DFT results

Tin-site antimony in foordite SnNb2O6 (in the growth limit that most favours this defect) was studied in r²SCAN with HSE06 band edges (remark: further charges may be stable), where its formation energy with Fermi level at valence band top (charge +1) equals -1.56 eV.
Mg on Tb's site in BaTb2S4 (Pnma) (site 4c at 0.07 0.25 0.39, in the growth that favours it most) was studied in r²SCAN+rVV10 with HSE06 band edges (remark: further charges may be stable), where its formation energy with Fermi level at valence band top (charge +1) equals 0.81 eV and its formation energy with Fermi level at valence band top (charge -1) equals 1.74 eV.